With HSE06, we obtain for a Ge monovacancy in Ba2GeP2 in P21/c (remark: further charges may be stable) a charge-state transition level (+2/0) referenced to the VBM of 0.55 eV, a charge-state transition level (+2/0) under the CBM of 0.39 eV, a charge-state transition level (0/-1) referenced to the VBM of 0.85 eV and a charge-state transition level (0/-1) under the CBM of 0.09 eV.